Calculated properties

formula	space group	method	result
monoclinic Ga2Al2P3Sb	Cm, No. 8	r2SCANh	volume of the conventional unit cell 355.9 Å³; number of atoms in the cell 16
AuBPAs	Pmm2	r2SCAN meta-GGA	volume of the conventional unit cell 65.53 Å³; number of atoms in the cell 4; volume per atom 16.38 Å³
moganite (silica)	C2/c, No. 15	PBEsol+D3(BJ)	volume of the conventional unit cell 405.6 Å³; number of formula units Z 12; volume per atom 11.27 Å³
orthorhombic Hf3Ti3PtAl2	Amm2, No. 38	RPBE	volume of the conventional unit cell (18 atoms) 345.5 Å³